First-principles data

Crystal  Symmetry  Functional  Volume of the unit cell [Å³]  Number of formula units Z
NbTaO5  P2/m  PBEsol  241.2  2